## Li₃As (Fm-3m)
SevenNet-l3i5 (machine-learned potential) results
volume of the unit cell: 229.9 Å³
number of formula units Z: 4

## Ba₃NiRuIrO₉ (P-3m1)
r2SCAN results
volume of the unit cell: 405.0 Å³
number of formula units Z: 2

## Ca₂RuBr₆ (P-31m)
r2SCAN results
volume of the unit cell: 252.7 Å³
number of formula units Z: 1

## TiTa (P-3m1)
PBE results
volume of the unit cell: 72.26 Å³
number of atoms in the cell: 4